Computed values

- Si₂PoSe₃ in No. 8: r2SCAN+rVV10 shifted to the HSE06 gap long-wavelength refractive index 2.47, electronic contribution to the dielectric constant 6.11, real refractive index (589 nm) 2.69, long-wavelength Δn 0.381, birefringence at 589 nm 0.466, energy at which direct absorption first reaches 1 per micrometre 2.36 eV
- Al₅C₃N(0001)/CaGa₄O₇(201̄) interface: r2SCAN+rVV10 work of separation 1.48 J/m², minimum distance across the interface d_min 1.83 Å, interface dipole potential -0.0667 eV
- γ-LiBO₂: a fit to the RPA's screening (on r2SCAN's bands) screening parameter 1.54 Å⁻¹
- ordered Mg₀.₅Cd₀.₅Te in No. 160, Va_{Te} defect, Wyckoff site 3a, x = 0, y = 0, z = 0.88: DFT-HSE06 transition level ε(0/2+) measured from the VBM 1.24 eV, transition level ε(0/2+) measured down from the CBM 0.98 eV, transition level ε(−/0) measured from the VBM 1.94 eV, transition level ε(−/0) measured down from the CBM 0.28 eV, transition level ε(2−/−) measured from the VBM 1.96 eV, transition level ε(2−/−) measured down from the CBM 0.25 eV
- ScO₂ in No. 12: DFT-HSE06 calculated lowest direct bandgap 5.46 eV
- Fe₁₃Si₃ in No. 38: DFT-r2SCAN incompressibility 175 GPa
- Pt4Cu5Al in P-1: DFT-r2SCAN ρλ product along the least favorable axis 13.0 ×10⁻¹⁶ Ω m²
- MgYIr₂Ge₂ in No. 164: SevenNet-0 (machine-learned potential) lowest optical-branch frequency at the BZ center (negative for an imaginary mode) 62.13 1/cm
- ZrTi7N8 in Fm-3m: DFT-r2SCAN plasma energy 7.08 eV, rms band velocity at the Fermi level 6.78 ×10⁵ m/s, ρ0λ product 6.86 ×10⁻¹⁶ Ω m²
- LaRh₂IrB in No. 123: DFT-r2SCAN plasma energy 3.90 eV, rms band velocity at the Fermi level 3.79 ×10⁵ m/s, ρ0λ product 14.4 ×10⁻¹⁶ Ω m², smallest intraband plasma frequency 3.88 eV, largest principal plasma frequency 3.91 eV, resistivity scaling figure of merit ρλ for the best axis 13.7 ×10⁻¹⁶ Ω m²
- λ-LaBO₃: Boltzmann equation in r2SCAN fractional contribution of intermode tunnelling to κph at room temperature from the phonon Boltzmann equation in r2SCAN 7.27 %, anisotropy factor κ_lat(max)/κ_lat(min) at room temperature from the BTE with the r2SCAN meta-GGA 1.01, worst-direction phonon thermal conductivity kph at room temperature (Boltzmann transport, r2SCAN) 4.07 W/mK, r2SCAN BTE mode-averaged phonon linewidth normalized by frequency at room temperature 2.24 %, Tr(κL)/3 (r2SCAN, T = 300 K) 4.09 W/mK
- Na3Pm2AcS6 in C2/m: r2SCAN+rVV10 (remark: 4f levels left out) calculated band-gap energy 2.67 eV
- C₁₄H₄₀N₁₂O₁₂Pt₂ in No. 2: r2SCAN+rVV10 formation energy per atom -0.30 eV atom⁻¹
- HfSb(010) surface in No. 63: r2SCAN+rVV10 surface formation energy 1.13 J/m²
- GaCr₁₂N₆ in No. 148: DFT-PBEsol average volume per atom 9.5 A^3/atom
- BaAgP in P63/mmc: r2SCAN+rVV10 axial strain εa (%) at a volume strain of 1% 0.26, Δc/c (%) per 1% ΔV/V 0.48
- Cu₃ZnNi₄O₁₂ in No. 204: r2SCAN+U net magnetization 0.19 T, spin polarisation at the Fermi level 100 %
- ordered NaIn₀.₅Ga₀.₅F₃ in No. 146: DFT-r2SCAN average Bader volume of Na 8.4 Å3, average Bader volume of In 28.5 Å3, average Bader volume of Ga 6.6 Å3, average Bader volume of F 15.9 Å3
- Cr(110) deposited on ZnTiO₃(0001): r2SCAN+rVV10 (remark: this method failed a lab check: a work of adhesion's change between two substrates) work of separation 1.47 J/m², W_adh (upper limit 2 × metal surface energy) 1.47 J/m², equilibrium contact angle 122 °
- BiSbSeTe2 in R-3m, sheet, 3 layers: r2SCAN+D4 cleaving energy 0.25 J/m²
- ZrNi₅Zn₇ in No. 44: DFT-r2SCAN unscreened intraband plasma energy 3.54 eV, minimum principal-axis bare plasma energy ħω_p,min 2.73 eV, ħω of the lowest plasmon 13.63 eV, plasmonic FOM (−Re ε/Im ε) at 633 nm 0.29, fraction of incident sunlight absorbed by an opaque specimen 35 %, luminous transmittance T_lum for a 10 nm thin film 24 %
- Np₄PuS₁₀ in No. 87: DFT-r2SCAN effective density of states at the valence band edge at room temperature 1.7e+19 cm⁻³, energy offset ΔE to the next same-spin valence band 0.35 eV, ΔE to VB top of opposite spin 0.45 eV
- PoSbBr in No. 156: rVV10 elastic tensor component C44 18.51 GPa, νH 0.289
- ML Sb₂Te₃/Al(110): r2SCAN+rVV10 unrelaxed interfacial cleavage energy 0.748 J/m², out-of-plane spacing between the 2D layer and the electrode 2.517 Å, contact work function 4.113 eV
- Cu₂MgSiTeSe₃ in No. 8, electrons in the conduction band: HSE06+SOC S (900 K, doping 1e+18 cm⁻³) -458 μV/K, S (900 K, doping 1e+19 cm⁻³) -271 μV/K, S (900 K, doping 1e+20 cm⁻³) -144 μV/K
- Cr₅B₃(112)/LaNbO₄(110) interface: r2SCAN+rVV10 (remark: this method failed a lab check: work of separation) work of separation 1.81 J/m²
- MnCuZn₂ in No. 225: DFT-r2SCAN net magnetization 0.83 T, spin polarisation at the Fermi level -22 %
- YNp₂O₆ in No. 2: r2SCAN+U formation energy per atom -3.62 eV atom⁻¹
- Hf₅Ru₄Ir in No. 123: DFT-r2SCAN Hf 5d PDOS at EF (states/eV/Hf atom) 0.23, Ru 4d PDOS at EF (states/eV/Ru atom) 0.27, Ir 5d PDOS at EF (states/eV/Ir atom) 0.46
- YSc5In3 in P63/mcm: DFT-r2SCAN Y 4d PDOS per atom integrated over occupied states 2.2, centroid of the occupied Y 4d PDOS (EF = 0) -1.52 eV, Sc 3d PDOS per atom integrated over occupied states 1.8, centroid of the occupied Sc 3d PDOS (EF = 0) -1.19 eV, In 5s PDOS per atom integrated over occupied states 1.2, centroid of the occupied In 5s PDOS (EF = 0) -5.83 eV
- La₄CBi₂ in No. 11: r2SCAN+rVV10 centroid of the occupied Bi 6s PDOS (EF = 0) -10.95 eV, Bi 6p PDOS per atom integrated over occupied states 3.7, centroid of the occupied Bi 6p PDOS (EF = 0) -2.48 eV
- HgGeSe in Pmn21: GW (G0W0@r2SCAN) calculated lowest direct bandgap 1.51 eV, quasiparticle renormalization factor Z at the VBM 0.76, quasiparticle residue at the bottom of the conduction band 0.79, calculated band gap in the presence of spin-orbit coupling 0.70 eV, calculated lowest direct bandgap including spin-orbit interaction 1.43 eV